Simulation summary

r2SCAN+rVV10 gives SbN (Pnma) a magnetic moment per formula unit of 0.00 μB.
r2SCAN meta-GGA gives Mo3C2 (Pnnm) a magnetic moment per formula unit of 0.00 μB.
r2SCAN meta-GGA gives CsLa(SO₄)₂ (caesium lanthanum sulfate) (P2₁/c) a magnetic moment per formula unit of 0.00 μB.
r2SCAN meta-GGA predicts that Hf2Si3 (Pmmn) has a magnetic moment per formula unit of 0.00 μB.
HSE06 hybrid DFT predicts that Mn₃Al₃O₈ (C2/m) has a magnetic moment per formula unit of 0.00 μB.
r2SCAN meta-GGA gives CoZnGa (P4/nmm) a magnetic moment per formula unit of 0.00 μB.
DFT (PBE) gives TiIrGe (P63/mmc) a magnetic moment per formula unit of 0.00 μB.
DFT (PBEsol) predicts that Cs₃NbO₄ (I-43m) has a magnetic moment per formula unit of 0.00 μB.
PBE+U gives GdMn3Pb2 (P6/mmm) (remark: another spin order may be lower) a magnetic moment per formula unit of 4.52 μB.
r2SCAN meta-GGA gives Ba₂ScPaO₆ (P4/mmm) a magnetic moment per formula unit of 0.00 μB.
LDA (VWN) gives MnSeF (P3m1) a magnetic moment per formula unit of 4.00 μB.
r2SCAN meta-GGA gives Ga4TiO8 (C2/m) a magnetic moment per formula unit of 0.00 μB.